Calculated properties

According to PBEsol, Mg2Mo4NiRh5 (I4/mmm) ((001) biaxial strain, ε = -1%) has a cell volume per atom of 14.1 A^3/atom.
According to r2SCAN+rVV10, CsPbSb (P3m1) has a formation energy of -0.44 eV per atom.
At the r2SCAN level, BaAuInSn2 (I4mm) shows a G of 21.2 GPa, a modulus of elasticity of 56.4 GPa, a Poisson's ratio of 0.33, a density of 8.04 g/cm^3, a bulk modulus (K) of 54.9 GPa and a universal anisotropy factor A_U of 0.53.
At the PBEsol level, TiMo2Al2 (P4/mbm) shows a C33 of 306.7 GPa, a C44 of 126.5 GPa, a polycrystalline Poisson's ratio ν (Hill average) of 0.243, a longitudinal acoustic velocity (polycrystalline average) of 7.101 km s⁻¹, a transverse elastic wave velocity in the polycrystal of 4.139 km s⁻¹ and a Debye temperature (elastic) of 551.3 K.
According to r2SCAN+rVV10, C8H14N6S2Zn (P-1) has a principal component of the electric field gradient at the zinc site of 7.46 ×10²¹ V/m², a η_Q(Zn) of 0.32, a magnitude of the Zn quadrupole coupling constant of 22.0 MHz and a Zn NQR frequency ν_NQR (highest line) of 6.47 MHz.
At the PBEsol level, Ga substituting for In (5-fold site) in Ba2Au4In3Sb (C222) (1 in 9) shows a DOS within ~0.4 eV of E_F of 0.519 states/eV per atom.
At the r2SCAN+U level, V4O9 (C2/m) shows a net magnetic moment μ of 0.15 μ_B/atom.
According to HISS, Ba3ZrCr2O9 (P-3m1) has a largest atomic spin magnetic moment of 1.825 μ_B.
At the r2SCAN level, Ba3PdSn3 (C2/m) shows an average net Bader charge per Ba atom of 1.20 e, an average net Bader charge per Pd atom of -0.93 e and an average net Bader charge per Sn atom of -0.89 e.
According to r2SCAN+rVV10, In0.35Zn0.25Ge0.21Sn0.19Ox glass (remark: a learned potential made the glass) has a Cahill–Pohl κ_min at room temperature of 0.92 W/mK, a high-temperature limit of the Cahill-Pohl minimum thermal conductivity of 1.0 W/mK, a longitudinal sound velocity of 5.00 km s⁻¹ and a v_T of 2.56 km s⁻¹.
At the PBEsol level, In3GaAs2P2 (Pmm2) shows a min. optical phonon freq. at Γ (imag. as negative) of 51.98 cm^-1, a mean phonon thermal conductivity κ_ph at a temperature of 300 K of 20.05 W/mK and an isotopically pure lattice thermal conductivity κ_pure at room temperature, averaged over x, y and z of 20.11 W/mK.
At the r2SCAN level, Sc7InS5 (Cmcm) shows a NN Sc–S separation of 2.53 angstrom and a NN Sc–In separation of 2.95 angstrom.